r2SCAN+rVV10 predicts that BaAuSb (P63/mmc) has a total spin moment of 0.00 μB per formula unit.